DFT results

| Formula | Symmetry | Case | Method | Remark | Result |
|---|---|---|---|---|---|
| cubic AgBr (100)/orthorhombic In4Se3 (010) junction | - | - | r2SCAN+rVV10 with HSE06 band edges | - | valence band offset of AgBr with respect to In4Se3 -0.92 eV; conduction band offset of AgBr with respect to In4Se3 0.41 eV |
| Sc3MgAg4 | P4/mmm | - | r²SCAN | - | ω_p 4.79 eV; v_F,rms 5.03 ×10⁵ m/s; ρλ 11.7 ×10⁻¹⁶ Ω m²; smallest principal plasma frequency 4.69 eV; Drude plasma energy (maximum over directions) 4.83 eV; resistivity–mean free path product along the best axis 11.5 ×10⁻¹⁶ Ω m² |
| CaCoZnGa2 | P4/mmm | - | r²SCAN | - | unscreened Drude plasma frequency ħω_p 3.49 eV; minimum principal-axis bare plasma energy ħω_p,min 3.25 eV; lowest plasmon frequency 12.98 eV; solar absorptivity of the opaque material 53 %; T_lum (film thickness 10 nm) 22 %; width of the hyperbolic frequency range 0.00 eV |
| cassiterite (SnO2) | - | V_O–Zn_Sn pair | PBE0 | - | binding energy of the complex (Zn_Sn′ + V_O^{••} -> (Zn_Sn-V_O)^{•}, isolated defects minus complex) 2.06 eV; binding energy of the complex (Zn_Sn′′ + V_O^{••} -> (Zn_Sn-V_O)^{×}, isolated defects minus complex) 2.60 eV |
| Ti6Mn5Au | Immm | - | r²SCAN | - | E_form -0.2 eV/atom |
| BaNi2Sb2 | P21/m | - | r²SCAN | - | ω_p 3.74 eV; v_F,rms 4.19 ×10⁵ m/s; ρλ 15.6 ×10⁻¹⁶ Ω m²; smallest principal plasma frequency 2.00 eV; Drude plasma energy (maximum over directions) 4.41 eV; resistivity–mean free path product along the best axis 11.6 ×10⁻¹⁶ Ω m² |
| trigonal SrSb2O6 (10-11)/chalcopyrite ZnSnSb2 (110) junction | - | - | r2SCAN+rVV10 | - | interface separation energy 0.88 J m⁻²; minimum interfacial distance 1.90 Å; interface dipole potential step ΔV 0.46 eV |
| LaAcIn2Se4 | P2/m | - | r2SCAN+SOC | - | valence-band spin splitting 0.00 meV; spin-splitting coefficient α_VB 0.00 eV Å; spin-splitting energy ΔE (CB) 0.00 meV; CB spin-splitting coefficient α 0.00 eV Å |
| Sn2Ge2S3Se5 | - | Al substituting for Ge (next to 2 S and 4 Se) in a sheet, 1 in 4 | PBEsol | doubtful | work function Φ 6.1 eV |
| Cs2Pd2NpTe4 | C2/m | - | r2SCAN+rVV10 | - | EFG V_zz (Cs) -6.99 ×10²¹ V/m²; EFG asymmetry parameter η at the Cs site 0.19; abs(C_Q) for Cs 0.580 MHz; highest nuclear quadrupole resonance frequency of cesium 0.124 MHz; EFG V_zz (Pd) -8.28 ×10²¹ V/m²; EFG asymmetry parameter η at the Pd site 0.89 |
| Cd2SiO4 | Fddd | - | HSEsol | - | shear modulus (isotropic average) 47.5 GPa; polycrystalline Young's modulus E 128 GPa; ν_iso 0.343; stiffness matrix element C11 201 GPa; stiffness matrix element C12 70.3 GPa; stiffness matrix element C13 145 GPa |
| Sr2Pt3GaSn4 | P-4m2 | - | r²SCAN | - | resistivity × MFP, worst axis 29.8 ×10⁻¹⁶ Ω m² |
| Y3Mg3IrCu2 | P-62m | - | r²SCAN | - | resistivity × MFP, worst axis 21.7 ×10⁻¹⁶ Ω m² |
| sillenite Bi12SiO20 | - | Eu_Bi, at the defect's most favorable μ limit | r2SCAN with HSE06 band edges | - | E_form at the VBM (q = 0) 0.72 eV; E_form at the VBM (q = -1) 3.09 eV; E_form at the VBM (q = -2) 6.95 eV |
| CsNaLiSb | P21/m | - | r2SCAN+rVV10 | - | energy above the hull (EAH) 16 meV atom⁻¹; cohesive energy E_c 2.20 eV/atom; theoretical density 3.45 g/cc; ΔH_f (incl. SOC) -0.620 eV/atom |
| Ti2Ni2PdPtAl2 | P-4m2 | - | r²SCAN | - | theoretical density 8.51 g/cc |
| Ag5Sb4 | I4/mmm | - | r²SCAN | - | ε_2^inter(0.5 eV) 57; ε_2^inter(0.75 eV) 49; ε_2^inter(1 eV) 50; ε_2^inter(1.25 eV) 41; ε_2^inter(1.5 eV) 32; ε_2^inter(2 eV) 22 |
| WMoRhPt | Pmmm | - | MS2 | - | theoretical band gap 0.0 eV |
| ZrSi2-type HfGe2 (010)/cubic CdS (100) junction | - | - | r2SCAN+rVV10 | - | minimum interfacial distance 2.55 Å; interface dipole potential step ΔV -2.61 eV |
| KNaCdTe2 | I-4m2 | - | r²SCAN | - | E_form -0.9 eV/atom |
| Li2Nb2SeTe3 | P3m1 | pressurized to 4 GPa | r2SCAN50 | - | theoretical band gap 2.6 eV |
| perovskite BaHfS3 | - | - | r²SCAN | - | ε_s 21 |
| Sc5RuRh4 | P4/mmm | - | r²SCAN | - | distance between the nearest scandium and rhodium atoms 2.75 Å; distance between the nearest scandium and ruthenium atoms 2.75 Å |
| NbWS3Se | P21/m | 2D sheet, 2-layer stack | rVV10 | - | cleavage energy 0.5 J m⁻² |